Calculated properties

KLiF₂ (space group I4̄2d) / r2SCAN / magnetic moment: 0.00 μB/atom
La(OH)₃·5H₂O (space group P1) / r2SCAN+rVV10 / magnetic moment: 0.00 μB/atom
CeOs₂B₂ (space group Fddd) / r2SCAN+rVV10 (remark: the magnetic order is undecided) / magnetic moment: 0.08 μB/atom
NaFe2TiO6 (space group C2) / r2SCAN / magnetic moment: 0.90 μB/atom
Cu₂HgTeI₂ (space group Cmc2₁) / r2SCAN+rVV10 / magnetic moment: 0.00 μB/atom
Ca2FePt7P3 (space group I-4m2) / r2SCAN / magnetic moment: 0.00 μB/atom
ScThS3 (space group Cmcm) / r2SCAN+rVV10 / magnetic moment: 0.00 μB/atom
alpha-CdSO₄ / r2SCAN+rVV10 / magnetic moment: 0.00 μB/atom
TlAuS₂ (space group C2/c) / r2SCAN+rVV10 / magnetic moment: 0.00 μB/atom
KNaSeF₆ (space group P312) / r2SCAN+rVV10 / magnetic moment: 0.00 μB/atom
ZnSnGeO₅ (space group C2/c) / HSE06 / magnetic moment: 0.00 μB/atom
Cs6PtS2 (space group P-3m1) / r2SCAN+rVV10 / magnetic moment: 0.00 μB/atom
PaBO4 (space group I41/amd) / r2SCAN / magnetic moment: 0.00 μB/atom
Ba₆Mn₂PdTe₃O₁₈ (space group P3̄m1) / r2SCAN+U / magnetic moment: 0.00 μB/atom
BaAuBi (space group P63/mmc) / r2SCAN+rVV10 / magnetic moment: 0.00 μB/atom
PHI₂ (space group P1̄) / optB86b-vdW / magnetic moment: 0.00 μB/atom
FeTe (space group Cmme) / r2SCAN+rVV10 / magnetic moment: 0.00 μB/atom
InBr (space group Cmcm) / r2SCAN+rVV10 / magnetic moment: 0.00 μB/atom
Ca₃Ni₂Cu₂Si₄ (space group Immm) / r2SCAN / magnetic moment: 0.00 μB/atom
LuSBr (space group Pmmn) / rev-vdW-DF2 / magnetic moment: 0.00 μB/atom
Sr₃AgFe₂O₈ (space group Pmm2) / r2SCAN / magnetic moment: 0.00 μB/atom
Na4Ba3Bi4 (space group Immm) / r2SCAN+rVV10 / magnetic moment: 0.00 μB/atom
PaCoC₂ (space group Amm2) / r2SCAN / magnetic moment: 0.00 μB/atom
RbHI₂ (space group I4/mcm) / r2SCAN+rVV10 / magnetic moment: 0.00 μB/atom
hexagonal NbSi₂ / r2SCAN / magnetic moment: 0.00 μB/atom
Hg3MoO6 (space group R3m) / r2SCAN+D4 / magnetic moment: 0.00 μB/atom
NaMgSb (space group P4/nmm) / r2SCAN+rVV10 / magnetic moment: 0.00 μB/atom
KNaSn2Bi2 (space group P63mc) / r2SCAN / magnetic moment: 0.00 μB/atom
Li₄I₃Br (space group I4̄2m) / PBE / magnetic moment: 0.00 μB/atom
TlAsO₃ (space group R3̄) / r2SCAN+rVV10 / magnetic moment: 0.00 μB/atom
Ho₂Ni₂Al (space group Immm) / r2SCAN (remark: 4f moments left out) / magnetic moment: 0.00 μB/atom
SnS₂Cl₂ (space group P2₁/c) / HSE06+D3 / magnetic moment: 0.00 μB/atom